Calculated properties

CrVO3 in R3c, start: r²SCAN by spin-polarised G0W0 from r2SCAN (with r2SCAN+U's spin-orbit coupling added) -> r2SCAN+G0W0 band gap with SOC 1.47 eV, CBM spin splitting (G0W0+SOC, r²SCAN starting point) 0.00 eV, energy of the lowest unoccupied d level above the conduction band minimum (G0W0 on r2SCAN, with SOC) 0.00 eV
SrFeTeO6 in C2, start: r²SCAN by spin-polarised G0W0 from r2SCAN (with PBEsol+U's spin-orbit coupling added) -> r2SCAN+G0W0 band gap with SOC 2.19 eV, CBM spin splitting (G0W0+SOC, r²SCAN starting point) 0.00 eV, energy of the lowest unoccupied d level above the conduction band minimum (G0W0 on r2SCAN, with SOC) 0.00 eV